DFT results

Boltzmann equation in PET-MAD, on a structure that the potential relaxed and DFT didn't, with Cu's mass set to 149 run on Cu13Mg3Co7Pt3O26 in R3, temperature: 300, grain: 50, mass of: Cu, mass: 149.0 finished: mean phonon thermal conductivity at 300 K from ML-potential Boltzmann transport with mass substitution on one element = 22.25 W/(m·K), κL along the highest-κL direction with one element's mass modified (BTE, MLIP, 300 K) = 33.65 W/(m·K), lattice thermal conductivity along the least conductive direction at 300 K (BTE, machine-learned potential, atomic mass of one element changed) = 16.56 W/(m·K), κ_lat anisotropy (max/min) at 300 K from the phonon BTE using an ML potential, with mass substitution on one element = 2.03, directionally averaged lattice thermal conductivity of the isotopically pure crystal at 300 K from the Boltzmann transport equation using a machine-learned interatomic potential, with a modified mass for one element = 22.97 W/(m·K), MLIP-BTE average phonon linewidth normalized by frequency at 300 K with mass substitution on one element = 0.83 %